First-principles data

Al3Ir [R-3m, rhombohedral] | PBEsol | conventional cell volume (hexagonal axes): 180.8 Å³ | number of atoms in the cell: 12 | volume per atom: 15.07 Å³
Sn2PbCa3 [Cmcm, orthorhombic] | r2SCAN | cell volume V: 739.0 Å³ | number of formula units Z: 4
CdAg2GeSe3Te [Cm, monoclinic] | PBEsol | unit cell volume (16 atoms): 430.8 Å³ | volume per atom: 26.92 Å³
AlPtZr [P-62m, hexagonal] | SevenNet-0 (machine-learned potential) | unit cell volume (Z = 3): 162.6 Å³
Sn3CeO8 [Pm-3m, cubic] | r2SCAN | unit cell volume (12 atoms): 138.7 Å³
Ta3GaAg3KO12 [R-3, rhombohedral] | r2SCAN | volume of the conventional unit cell (hexagonal axes): 701.4 Å³ | number of formula units Z: 3
CaAlO4B [Ccc2, orthorhombic] | HSE06 | volume of the conventional unit cell (56 atoms): 726.9 Å³
Sc4Ir7Sn6 [Im-3m] | r2SCAN | conventional cell volume (34 atoms): 623.6 Å³
Ta3Ge5As [C2] | r2SCAN | volume of the unit cell (Z = 2): 290.3 Å³
Pd6Ba9O2 [P-62m, hexagonal] | r2SCAN | volume of the conventional unit cell (17 atoms): 532.1 Å³
AgBGe4N4 [P-43m] | HSE06 | unit cell volume (Z = 1): 310.0 Å³ | volume per atom: 31.00 Å³
calcium orthostannate (Ca2SnO4) [I4/mmm, tetragonal] | SevenNet-l3i5 (machine-learned potential) | unit-cell volume: 198.8 Å³ | number of atoms in the cell: 14
Gd3CoSn [Pm-3m] | PBEsol | unit cell volume (5 atoms): 129.0 Å³ | volume per atom: 25.81 Å³
Mn6Cr5V [Cmmm, orthorhombic] | r2SCAN | unit-cell volume: 336.2 Å³ | number of atoms in the cell: 24
rubidium hexafluorotantalate (RbTaF6) [Fm-3m, cubic] | PBEsol | unit cell volume: 827.2 Å³ | number of atoms in the cell: 32
ZrTa4 [I4/m, tetragonal] | SG4 | volume of the conventional unit cell (Z = 2): 185.9 Å³ | volume per atom: 18.59 Å³
SnAu11La [C2/m, monoclinic] | r2SCAN | unit cell volume (26 atoms): 514.0 Å³
SnInZnMg [P3m1, trigonal] | optB86b-vdW | unit cell volume (4 atoms): 97.71 Å³
Al2Mn3Si4 [I4/mmm, tetragonal] | r²SCAN+rVV10 | unit-cell volume: 211.1 Å³ | number of formula units Z: 2
TlSe-type GaInSe2 [I4/mcm, tetragonal] | SCAN+rVV10 | volume of the unit cell: 405.8 Å³ | number of atoms in the cell: 16 | volume per atom: 25.36 Å³
MoCrP2 [P63/mmc] | r2SCAN | cell volume V (8 atoms): 114.8 Å³
C7H6Cu2I2N2 [P21/c] | r²SCAN+rVV10 | unit-cell volume (Z = 4): 994.8 Å³
alpha-molybdenum diboride | r2SCAN | cell volume V (3 atoms): 26.19 Å³
Zn2Au2Sr [Fmmm, orthorhombic] | HSEsol | unit cell volume (20 atoms): 420.5 Å³
Sr2Hf2O5Te [I422] | r2SCAN | unit-cell volume: 333.6 Å³ | number of formula units Z: 2 | volume per atom: 16.68 Å³
HeAlF3 [Fd-3m, cubic] | r²SCAN+rVV10 | volume of the unit cell (Z = 16): 904.8 Å³
Au2Sb4Te3 [P-3m1, trigonal] | PBEsol | cell volume (Z = 1): 237.9 Å³ | volume per atom: 26.43 Å³
Lu2Fe2Cl [P63/mmc] | r2SCAN | volume of the conventional unit cell: 196.8 Å³ | number of atoms in the cell: 10
CmI2Cl [C2/m] | r²SCAN+rVV10 | unit cell volume (16 atoms): 666.4 Å³ | volume per atom: 41.65 Å³
Sc2Sr2O5 [P4/mmm, tetragonal] | LDA | unit cell volume (9 atoms): 124.5 Å³
NiWV2 [P4/mmm, tetragonal] | HSE06 | unit cell volume (Z = 1): 52.52 Å³
CaBaS2 [R-3m, rhombohedral] | PBEsol+D3(BJ) | cell volume V (hexagonal axes): 309.6 Å³ | number of formula units Z: 3